tetragonal rutile VO2 | LDA | density of states within about 0.4 eV of the Fermi level 0.569 states/eV per atom | spin polarisation near the Fermi level 61.41 % | largest spin moment on one atom 0.769 μB
Pa [Fm-3m] | r2SCAN | density 15.28 g/cm³ | energy above competing phases 32 meV/atom | cohesive energy 6.34 eV/atom | states at Fermi level 1.51 per eV per atom; vs experiment: Pa (I4/mmm): cohesive energy = 570 kJ/mol (enthalpy of atomisation); Pa (body-centred tetragonal, I4/mmm): density = 15.37 g/cm³ (293 K, X-ray)